Computed values

According to DFT-r2SCAN, the strontium aluminum silicide SrAlSi [P-6m2, hexagonal] has a dip position in the reflection spectrum of 690 nm and a reflectivity at the dip wavelength of 25 %.

At the r2SCAN with HSE06 band edges level, Co replacing Zn in zinc tantalum oxide ZnTa2O6 [P42/mnm, tetragonal] (under the most favorable growth conditions for the defect) (remark: further charges may be stable) shows a formation energy E_f of the defect with charge +3 for a Fermi level at the top of the valence band of -3.37 eV, a formation energy E_f of the defect with charge +2 for a Fermi level at the top of the valence band of -2.68 eV, a formation energy E_f of the defect with charge +1 for a Fermi level at the top of the valence band of -1.64 eV, a formation energy E_f of the defect with charge 0 for a Fermi level at the top of the valence band of -0.08 eV and a formation energy E_f of the defect with charge -1 for a Fermi level at the top of the valence band of 3.72 eV.

According to DFT-r2SCAN, inverse perovskite La3InO has an atomic volume of 26.3 Å3/atom.

According to DFT-HSE06, Be on Ga's site next to a vacancy of Sb in zinc-blende GaSb [F-43m] (remark: the host may rearrange around Be_Ga–v_Sb(-2)) has a net spin magnetic moment ms at defect charge -2 of 0 μ_B.

According to r2SCAN+rVV10, the thallium scandium sulfide TlSc4S6 [Cmcm, orthorhombic] has a shear modulus μ of 37 GPa and an elastic modulus of 94 GPa.

According to DFT-r2SCAN, the vanadium germanide VGe2 [Fddd, orthorhombic] has a ρλ along the worst axis of 23.6 ×10⁻¹⁶ Ω m² and a transport spin polarization of -28 %.

At the r2SCAN+rVV10 shifted to the HSE06 gap level, Na3SmEr2Te6 [C2/m] shows a refractive index n for 589 nm light polarised normal to (001) of 2.73, a real part of the refractive index for E ∥ b at 589 nm of 3.05 and a refractive index na at 589 nm of 3.05.

According to DFT-HSE06, intermetallic Be8ZrTa3 [Fmmm, orthorhombic] has a bulk modulus K of 166 GPa.

According to r2SCAN+DMFT at 600 K with a fixed double counting, VMn3Al2 [P-3m1] (double counting: fixed, bands: r2scan, kelvin: 600) has a share of the density of states projected onto magnetic ions at the poorer gap edge in dynamical mean-field theory (0 if there is no gap or a wide band sets it) of 0.00 %.

According to DFT-r2SCAN, intermetallic BaIn3Ga [Cmcm, orthorhombic] has a Vzz(Ba) of 3.32 ×10²¹ V/m², a quadrupole asymmetry parameter for barium of 0.00, an unsigned quadrupole coupling constant (QCC) of Ba of 19.0 MHz, a highest-frequency Ba NQR line of 9.48 MHz, a Vzz(Ga) of -1.57 ×10²¹ V/m² and a quadrupole asymmetry parameter for gallium of 0.57.

At the DFT-HSE06 level, the Nb–Y complex (Nb_Ti–Y_Ti) in anatase TiO2 [I41/amd, tetragonal] shows a binding energy of the complex (energy cost of separating the pair) for Fermi energy at mid-gap of 0.09 eV, a binding energy of the complex (energy cost of separating the pair) for Fermi energy at the conduction band edge of 0.09 eV and a binding energy of the complex (energy cost of separating the pair) for neutral pair from neutral constituents of 2.79 eV.

According to r2SCAN+rVV10 shifted to the HSE06 gap, the potassium scandium protactinium selenide K2Sc2PaSe6 [C2/m, monoclinic] has a refractive index n for 589 nm light polarised normal to (001) of 2.20, a real part of the refractive index for E ∥ b at 589 nm of 2.46 and a refractive index na at 589 nm of 2.46.

At the DFT-r2SCAN level, Cs2Cu3ZrF12 [P21/m] shows an energy separation to the next valence band of the same spin of 0.00 eV and an energy offset to the valence-band maximum of the other spin channel of 0.21 eV.

According to DFT-HSE06, SbSO [I4/mmm] (+2% uniaxial strain along [110]) (remark: doubtful) has a calculated band gap of 0.31 eV.

According to DFT-r2SCAN, intermetallic TiNbMoRh [P4mm, tetragonal] has a shear modulus μ of 65.1 GPa, an elastic modulus of 177 GPa, a Poisson ratio (ν) of 0.36, a ρ of 8.94 g/cc, a bulk modulus of 210 GPa and a Ranganathan–Ostoja-Starzewski anisotropy index of 0.81.

At the DFT-HSE06 level, Sn replacing Hf in amorphous O0.6667Hf0.3333 (remark: this method missed its lab check; a learned potential made the glass) shows a standard deviation of the vertical -1 → 0 trap level above the valence band edge, taken over sites of 0.49 eV, a standard deviation of the vertical -1 → -2 trap level above the valence band edge, taken over sites of 0.41 eV and a standard deviation of the vertical -2 → -1 trap level above the valence band edge, taken over sites of 0.53 eV.

At the r2SCAN+U level, BaNi2(PO4)2 [R-3, rhombohedral] shows an unsigned quadrupole coupling constant (QCC) of Ni of 0.865 MHz, a highest-frequency Ni NQR line of 0.433 MHz, a Vzz(P) of -2.71 ×10²¹ V/m² and a quadrupole asymmetry parameter for phosphorus of 0.00.

According to DFT-PBEsol, the barium palladium telluride BaPdTe [I41md, tetragonal] has a frequency of the lowest Γ-point optical mode (negative values denote imaginary frequencies) of 47.38 cm-1, an average lattice thermal conductivity at 300 K of 2.224 W m⁻¹ K⁻¹, a phonon thermal conductivity perpendicular to the c-axis at 300 K of 2.250 W m⁻¹ K⁻¹, a c-axis lattice thermal conductivity at 300 K of 2.172 W m⁻¹ K⁻¹ and a mean phonon thermal conductivity κph at 300 K, excluding phonon-isotope scattering of 2.248 W m⁻¹ K⁻¹.

At the DFT-PBEsol level, B4P3As [Amm2, orthorhombic] shows an E_form of -0.32 eV atom⁻¹.

According to r2SCAN+rVV10, BaCa5Te6 [C2/m] has a Vzz(Ba) of 0.54 ×10²¹ V/m², a quadrupole asymmetry parameter for barium of 0.81, an unsigned quadrupole coupling constant (QCC) of Ba of 3.05 MHz and a highest-frequency Ba NQR line of 1.69 MHz.

According to r2SCAN+rVV10, Sr3Ca3As4P2 [P-62m] has a highest lattice vibrational frequency of 361 cm-1, a phonon band center of 158 cm-1, a Debye temperature θD from the average phonon frequency of 303 K, a largest phonon DOS gap of 90 cm-1, a vibrational zero-point energy of 29.4 meV atom⁻¹ and a specific heat at constant volume at 298 K of 0.380 J g⁻¹ K⁻¹.

At the r2SCAN+rVV10 level, SbSe2 [P-3m1, trigonal] shows a plasma frequency along the a axis of 4.12 eV, a Drude plasma frequency for E ∥ b of 4.12 eV, a plasma frequency ωp along c of 2.95 eV and a maximum plasma frequency over all directions of 4.12 eV.

According to LAK, ordered Cd0.25Hg0.75S0.25Te0.75 [Pmm2, orthorhombic] has a reflectance at 589 nm of 35.31 %, an index of refraction at 589 nm of 3.532, a k at 589 nm of 1.140, an index of refraction at 193 nm of 1.775 and a k at 193 nm of 1.993.

According to DFT-r2SCAN, intermetallic V2Ru [P-3m1, trigonal] (remark: metallic, and in good metals electrons carry most of the heat) has a κe (Wiedemann–Franz, 300 K) of 57 W m⁻¹ K⁻¹, a Pugh's ratio B/G of 2.22, a longitudinal wave speed cL of 6.91 km/s, a transverse wave speed cT of 3.67 km/s, a Debye velocity of 4.10 km/s, a ΘD of 516 K and a minimum lattice thermal conductivity of 1.4 W m⁻¹ K⁻¹.